DFT results

## orthorhombic GaAsO4 [C2221, no. 20]
PBEsol results
cell volume: 360.8 Å³
number of atoms in the cell: 24

## GaHfSbO6 [Pc]
r2SCAN+rVV10 results
cell volume: 790.6 Å³
number of atoms in the cell: 72
volume per atom: 10.98 Å³

## monoclinic SrFe3Ge4O12 [C2, no. 5]
PBE+U results
cell volume: 516.0 Å³
number of atoms in the cell: 40

## monoclinic Zn4S3O [Cm, no. 8]
vdW-DF2 results
cell volume: 315.7 Å³
number of formula units Z: 2
volume per atom: 19.73 Å³

## rhombohedral CdZnO2 [R3m, no. 160]
PBEsol results
cell volume (hexagonal axes): 330.7 Å³
number of atoms in the cell: 24
volume per atom: 13.78 Å³

## tetragonal BeZnSi2Sb4 [I-4, no. 82]
optB88-vdW results
cell volume (16 atoms): 426.6 Å³

## monoclinic PdAsP [Cc, no. 9]
LDA results
cell volume: 209.3 Å³
number of atoms in the cell: 12

## Mg3Y6Cu2Ni [Cmmm]
r2SCAN results
cell volume (24 atoms): 578.9 Å³
volume per atom: 24.12 Å³

## La2Pt2SbAs [C2/m]
MS0 results
cell volume: 567.0 Å³
number of atoms in the cell: 24

## monoclinic InAlGa2S6 [Cm, no. 8]
PBEsol results
cell volume (20 atoms): 402.3 Å³
volume per atom: 20.11 Å³

## Cu3Au-type Pt3Sn
PBEsol results
cell volume: 64.30 Å³
number of atoms in the cell: 4

## Tl8S2TeSe [P-1]
PET-MAD-S 1.6 (machine-learned potential) results
cell volume: 395.9 Å³
number of formula units Z: 1

## Na3BiSe4 [Cmmm]
HSE06 results
cell volume (Z = 2): 410.2 Å³

## CTe2 [Pnma]
r2SCAN+rVV10 results
cell volume (12 atoms): 407.7 Å³
volume per atom: 33.97 Å³

## tetragonal BeCdHg2Te4 [P-42m, no. 111]
PET-OMAD-S+D3(BJ) (machine-learned potential) results
cell volume (8 atoms): 237.7 Å³
volume per atom: 29.72 Å³

## monoclinic TaNb3Ti2C6 [C2/m, no. 12]
r2SCAN results
cell volume: 261.5 Å³
number of formula units Z: 2